Simulation summary

Formula	Symmetry	Theory	Remark	Result
Br8 Co2 Rb1 Sr1	P1̄, no. 2	r2SCAN+U+rVV10	-	unit cell volume 394.6 Å³; number of atoms in the cell 12
Ni4 Zn5	I4/mmm, no. 139	r²SCAN	-	cell volume V 213.5 Å³; number of formula units Z 2
B1 Pa2 Rh6	P4/mmm, no. 123	r²SCAN	-	cell volume V 138.5 Å³; number of atoms in the cell 9
Ag1 Cl5 Rb4	Immm, no. 71	GGA-PBE	-	unit cell volume 676.5 Å³; number of formula units Z 2; volume per atom 33.82 Å³
Hf1 Lu1 N2	R3̄m, no. 166	GGA-PBEsol	-	cell volume V (hexagonal axes) 144.5 Å³; number of atoms in the cell 12; volume per atom 12.04 Å³
Ca1 O2 V1	C2/m, no. 12	PET-OMat-S (machine-learned potential)	doubtful	conventional cell volume (Z = 2) 97.37 Å³
Li1 Mn1 Ni1 Si1	F4̄3m, no. 216	GGA-PBE	-	cell volume 188.6 Å³; number of atoms in the cell 16
CsKTe3	Cmc21	PET-OMat-S (machine-learned potential)	-	unit-cell volume 881.2 Å³; number of atoms in the cell 20; volume per atom 44.06 Å³
B6 K3 Nb2 O18 Ta1	Pc, no. 7	r²SCAN	-	unit cell volume 792.0 Å³; number of formula units Z 2
Al2 Cu1	I4/mmm, no. 139	EAM (force field)	-	cell volume V 80.59 Å³; number of atoms in the cell 6; volume per atom 13.43 Å³
Al1 O3 Sc1	R32, no. 155	LDA	-	conventional cell volume (hexagonal axes) 293.6 Å³; number of formula units Z 6
Ca16BiSi7O31F	Cm	PBE0	-	unit cell volume 1569 Å³; number of atoms in the cell 112
K2GaScO4	P2/m	r²SCAN	-	volume of the conventional unit cell 103.0 Å³; number of atoms in the cell 8; volume per atom 12.88 Å³
Ca2 Li2 O13 Si5	P1̄, no. 2	r²SCAN	-	unit cell volume (Z = 2) 535.5 Å³
Cu4 La3 Sn4	Immm, no. 71	r²SCAN	-	volume of the unit cell 503.8 Å³; number of atoms in the cell 22; volume per atom 22.90 Å³
In1 Na1 O2	R3̄m, no. 166	SCAN	-	cell volume (hexagonal axes, 12 atoms) 146.8 Å³